Computed values

Task: estimate the r²SCAN result for MnSn2Se3 in Pnma.
Answer: Weiss constant θ -241 K

Task: estimate the DFT-LDA result for orthorhombic RuW3Ni2Co2Al8 in Fmmm, #69.
Answer: DOS within ~0.4 eV of EF 0.651 states/eV per atom

Task: estimate the HSE result for orthorhombic KLiPu2O4 in Cmcm, #63.
Answer: calculated smallest direct gap 2.27 eV

Task: estimate the r2SCAN+SOC result for orthorhombic FeSn2 (iron distannide) in Fddd, #70.
Answer: MCA constant 0.20 MJ/m³, magnetocrystalline energy 0.073 meV per magnetic atom, anisotropy field 1.1 T, hardness parameter κ 1.08, upper bound on (BH)_max 42 kJ/m³ and spin-only magnetisation 0.46 T

Q: What does r²SCAN give for rhombohedral Ba2PbB6O12 in R-3c, #167?
A: The Froehlich coupling parameter of the electron polaron is 5.94, the hole Fröhlich coupling constant is 7.53 and the mean energy of the longitudinal polar phonons is 43 meV.

Task: estimate the r²SCAN result for tetragonal La4Zn3Si in P4/mmm, #123.
Answer: EFG Vzz (Si) 1.90 ×10²¹ V/m² and Si quadrupolar asymmetry parameter ηQ 0.00

Task: estimate the an optimally tuned hybrid (PBE-based, with a spin-orbit correction) result for Cu2ZnSiTe4 in I-4.
Answer: calculated smallest vertical gap minus fundamental gap at the optimally tuned hybrid level 0.23 eV

Q: What does r2SCAN+rVV10 give for CsCo2Se3 in Cmcm?
A: The bare plasma frequency ωpl is 0.69 eV, the root-mean-square Fermi velocity is 1.86 ×10⁵ m/s, the interconnect figure of merit ρλ is 206 ×10⁻¹⁶ Ω m², the lowest plasma frequency ωp is 0.25 eV, the maximum plasma frequency is 1.15 eV and the ρλ product along the best axis is 78.7 ×10⁻¹⁶ Ω m².

Task: estimate the r²SCAN result for bridgmanite (MgSiO3) in Pnma.
Answer: calculated smallest direct gap 6.975 eV
Measurements on MgSiO3 (enstatite, Pbca) find a band gap of 8.8 eV (300 K, normal-incidence specular reflectance).

Q: What does r²SCAN give for BaCaGa4O8 in P-31m?
A: The dE_g/dP is 39.1 meV/GPa, the calculated volumetric deformation potential of the energy gap is -4.21 eV, the calculated derivative of the smallest direct gap with respect to ln V is -3.96 eV and the bulk modulus −V(∂P/∂V) is 108 GPa.

Q: What does HSE give for phosphorus incorporated on the tellurium sublattice neighboring aluminum incorporated on the zinc sublattice in ZnTe (zinc telluride) (remark: shallow levels aren't counted)?
A: The charge state stable across the entire band gap is 0 e.

Task: estimate the r²SCAN result for rhombohedral Li4U3NpS8 in R-3m, #166.
Answer: E_coh per atom 4.94 eV per atom, crystallographic density Dx 6.02 g/cm³ and heat of formation with spin-orbit effects included -1.733 eV per atom

Q: What does HSE give for the (11-2) surface of BaSn(AsO4)2 in C2/m (ending in O over O and O, from the bulk band edges)?
A: The surface IP is 9.0 eV.

Task: estimate the r2SCAN+rVV10 result for fcc Pt(100) on a tetragonal Ba2OTe(001) substrate (remark: this method failed a lab check: work of separation).
Answer: work of separation W_sep 1.52 J/m²

Task: estimate the r²SCAN result for CaLaRu2Ge2 in P4mm.
Answer: reflectance at a wavelength of 450 nm 43 %, reflectance at a wavelength of 550 nm 47 %, reflectance at a wavelength of 633 nm 53 % and reflectance at a wavelength of 650 nm 53 %

Q: What does r²SCAN give for monoclinic Sr2Cu2Ga in C2/c, #15?
A: The Cu NQCC (absolute value) is 30.0 MHz, the highest nuclear quadrupole resonance frequency of copper is 15.2 MHz, the EFG Vzz (Ga) is -2.90 ×10²¹ V/m², the Ga quadrupolar asymmetry parameter ηQ is 0.31, the Ga NQCC (absolute value) is 12.0 MHz and the highest nuclear quadrupole resonance frequency of gallium is 6.09 MHz.

Task: estimate the r2SCAN with HSE06 band edges result for an iridium vacancy defect in cubic BiIrS in P2_13, #198 (at the defect's most favorable μ limit).
Answer: formation energy with the Fermi level at midgap 2.12 eV

Q: What does HSE give for rutile (titania)?
A: The lowest optical phonon frequency at Γ (imaginary shown as negative) is 76.37 1/cm.

Task: estimate the r2SCAN+U shifted to the HSE06 gap result for monoclinic Na3LiCrSbO6 in C2, #5.
Answer: RI (λ = 589 nm, ⊥ ab plane) 1.78, n(589 nm) at 5° from the b axis 1.87 and real part of the refractive index at 589 nm with the electric field 5° off the a axis 1.88

Q: What does r²SCAN give for triclinic MgMoO4·H2O in P-1, #2?
A: The calculated VBM–CBM gap is 4.6 eV.

Task: estimate the G0W0 from r2SCAN result for rhombohedral ScTi3Mn8 in R3m, #160 (start: r²SCAN).
Answer: G0W0 quasiparticle weight at the Fermi level (r2SCAN starting point) 0.64, reduction in band dispersion at EF by G₀W₀ corrections to r²SCAN 4 % and width of the occupied bands in r²SCAN-based single-shot GW 7.88 eV

Task: estimate the r²SCAN result for trigonal CaZn7O8 in P3m1, #156.
Answer: atomic volume 12 Å^3/atom

Task: estimate the r²SCAN result for tetragonal Ca2Ir4ZnSi3 in P-4m2, #115.
Answer: imaginary dielectric function ε2 (interband only) at 0.5 eV 56, imaginary dielectric function ε2 (interband only) at 0.75 eV 49, imaginary dielectric function ε2 (interband only) at 1 eV 31, imaginary dielectric function ε2 (interband only) at 1.25 eV 31, imaginary dielectric function ε2 (interband only) at 1.5 eV 23 and imaginary dielectric function ε2 (interband only) at 2 eV 19

Q: What does r2SCAN+U give for monoclinic Bi2NiCoO6 in P2_1/c, #14?
A: The size of the spin moment per nickel atom with spin-orbit interaction included is 1.63 μB and the net spin magnetisation including spin-orbit coupling is 1.39 μB per formula unit.

Task: estimate the r2SCAN with HSE06's shift result for amorphous Si38Te37Se25 (remark: a learned potential made the glass).
Answer: n at 1550 nm 2.568

Q: What does r²SCAN give for monoclinic Ti3O3N2 in Cm, #8?
A: The E above hull is 36 meV per atom, the E_coh per atom is 6.60 eV per atom and the crystallographic density Dx is 3.98 g/cm³.

Task: estimate the r²SCAN result for L21 TiMnRh2.
Answer: Ti 3d orbital occupancy per atom 2.7, DOS-weighted average of E − EF over occupied Ti 3d states -2.92 eV, Mn 3d orbital occupancy per atom 5.5, DOS-weighted average of E − EF over occupied Mn 3d states -3.20 eV, Rh 4d orbital occupancy per atom 8.4 and DOS-weighted average of E − EF over occupied Rh 4d states -3.34 eV

Q: What does r2SCAN+rVV10 give for triclinic CuTc2O8 in P-1, #2?
A: The C44 is 22.7 GPa, the C55 is 15.1 GPa, the C66 is 15.9 GPa, the C14 is 5.4 GPa, the C15 is 0.7 GPa and the C16 is 7.3 GPa.

Task: estimate the HSE result for hydrogen incorporated on the oxygen site in amorphous Al42.86N14.29O42.86 (⟨…⟩ over sites) (remark: this method missed its lab check in oxides; a learned potential made the glass).
Answer: vertical defect level above Ev, charge state 0 to +1 1.51 eV and vertical trap depth below the conduction band edge for q = 0 → +1 3.02 eV

Q: What does r²SCAN give for MgPt6Sb in P4/mmm?
A: The EFG Vzz (Mg) is -0.02 ×10²¹ V/m², the EFG Vzz (Sb) is 3.07 ×10²¹ V/m², the Sb quadrupolar asymmetry parameter ηQ is 0.00, the Sb NQCC (absolute value) is 40.4 MHz and the highest nuclear quadrupole resonance frequency of antimony is 12.1 MHz.

Q: What does HSE give for lithium incorporated on the calcium sublattice in monoclinic BaCa5Te6 in C2/m, #12 (Wyckoff position 2d (0, 0.5, 0.5)) (remark: further charges may be stable)?
A: The (0/−) acceptor level above the valence band is 0.05 eV and the (0/−) acceptor level below the conduction band is 2.21 eV.

Q: What does PET-OMat-S (machine-learned potential) give for W3Si2 in P4/mbm (-1% biaxial strain in the (001) plane)?
A: The atomic volume is 14 Å^3/atom.